| compound | symmetry | case | method | result |
|---|---|---|---|---|
| Cs5SnP3 | P21/c, No. 14 | temperature: 300 | r2SCAN+rVV10 | lattice contribution to the c-axis thermal conductivity at 300 K from Boltzmann transport theory at the r2SCAN level 0.27 W m⁻¹ K⁻¹ |
| η-Ti3N2 | R-3m | at 5 GPa | LDA | D(E) averaged from about 0.2 eV below to about 0.2 eV above EF 0.519 states/eV per atom |
| MgFe2PdO6 | R3 | - | HSE06 | optical dielectric constant 6.73; refractive index (RI) 2.59; birefringence 0.062; R (below Eg) 0.197; electronic contribution to the polarizability 16.2 Å³ per formula unit |
| Ga2B2NAs3 | Amm2, No. 38 | - | rSCAN | D(E) averaged from about 0.2 eV below to about 0.2 eV above EF 0.098 states/eV per atom |